{"formula": "Al11 Co1 Ga2 Sc1", "sg": "#99", "xc": "DFT-PBEsol", "total spin moment per formula unit [μB]": 0.00}
{"formula": "Sr1 Zn1", "sg": "#63", "xc": "DFT-r2SCAN", "remark": "the magnetic order is undecided", "total spin moment per formula unit [μB]": 0.15}
{"formula": "Al3 Cu1 Ge2 Y3", "sg": "#189", "xc": "DFT-r2SCAN", "total spin moment per formula unit [μB]": 0.00}
{"formula": "Al1 Ga1 Li2 S4", "sg": "#82", "xc": "DFT-HSE06", "total spin moment per formula unit [μB]": 0.00}
{"formula": "Li1 Ni2 Si3", "sg": "#141", "xc": "DFT-PBE", "total spin moment per formula unit [μB]": 0.00}
{"formula": "Hf6 Rb1 Sb4 Si6 Te2", "sg": "#139", "xc": "r2SCAN+rVV10", "total spin moment per formula unit [μB]": 0.00}
{"formula": "Cr1 Pt3 Se8", "sg": "#12", "xc": "HSE12s", "remark": "another spin order may be lower", "total spin moment per formula unit [μB]": 2.76}
{"formula": "As1 Li1 Sr1", "sg": "#129", "xc": "DFT-r2SCAN", "total spin moment per formula unit [μB]": 0.00}
{"formula": "Ge1 Rb12 S24 Zn17", "sg": "#5", "xc": "DFT-r2SCAN", "total spin moment per formula unit [μB]": 0.00}
{"formula": "O3 Sr1 Te1", "sg": "#14", "xc": "DFT-HSE06", "total spin moment per formula unit [μB]": 0.00}
{"formula": "Mn2 O8 V3", "sg": "#8", "xc": "r2SCAN+U", "total spin moment per formula unit [μB]": 0.00}
{"formula": "Au3 F13 K4", "sg": "#12", "xc": "DFT-r2SCAN", "total spin moment per formula unit [μB]": 0.00}